DFT results

H6O2ICl (space group R3m); r²SCAN+D3(BJ); electron effective mass: 0.38 m_e
LaCuS2 (space group Pnma, no. 62), (100) surface, slab thickness = 14.3 Å; vdW-DF-C09; surface electron affinity: 3.3 eV
CaCu (space group P63/mmc, no. 194); r²SCAN+rVV10; unscreened plasma energy of free electrons: 4.82 eV; least unscreened plasma energy over polarisations: 4.72 eV; plasmonic quality −ε1/ε2 at 633 nm: 1.7; sunlight absorbed by an opaque piece: 28 %; daylight through a 10 nm film: 58 %
C11b TaNi2; DFT (r2SCAN); unscreened plasma energy of free electrons: 4.26 eV; least unscreened plasma energy over polarisations: 3.84 eV; lowest plasmon: 16.99 eV; interband onset: 0.35 eV; sunlight absorbed by an opaque piece: 49 %; daylight through a 10 nm film: 16 %
Cu2HgSiS4 (space group I-42m); hybrid DFT (HSE06); calculated least direct gap: 1.57 eV
ScPt5Ga2 (space group P4/mmm, no. 123); DFT (r2SCAN); formation energy: -0.9 eV/atom
SrIrIn4 (space group Pmma, no. 51); DFT (r2SCAN); states at the Fermi level: 0.23 per eV per atom
SrRuO3 (space group P21/m), at 300 K; DFT (r2SCAN); lattice thermal conductivity within one 100 nm grain (a): 2.9 W/(m K); lattice thermal conductivity within one 100 nm grain (b): 11 W/(m K); lattice thermal conductivity within one 100 nm grain (c): 3.6 W/(m K)